Simulation summary

GAM predicts that a (100)-oriented surface of Hg1 P2 (Pna2<sub>1</sub>) (9.8 Å thick film) has an E<sub>vac</sub> − E<sub>VBM</sub> of 4.74 eV.

DFT (r2SCAN) gives Ca7 F16 Sc1 (Fm-3m) a B<sub>0</sub> of 92 GPa.

hybrid DFT (HSE06) gives a vacancy on the oxygen site in a-Te<sub>33.33</sub>O<sub>66.67</sub> (at.%) (remark: this method failed its lab check; a learned potential made the glass) a standard deviation over sites of the +2/+1 transition level above the valence band edge of 0.38 eV, a standard deviation over sites of the +1/0 transition level above the valence band edge of 0.34 eV, a standard deviation over sites of the 0/-1 transition level above the valence band edge of 0.25 eV, a standard deviation over sites of the -1/-2 transition level above the valence band edge of 0.31 eV, a standard deviation over sites of the +2/0 transition level above the valence band edge of 0.22 eV and a standard deviation over sites of the 0/-2 transition level above the valence band edge of 0.27 eV.

r2SCAN+U+rVV10 predicts that Br6 Cu1 Hg1 Rb2 (P2<sub>1</sub>/c) has a Br 4p orbital occupancy per atom of 5.6 and a normalized first moment of the occupied Br 4p projected density of states about the VBM of -1.75 eV.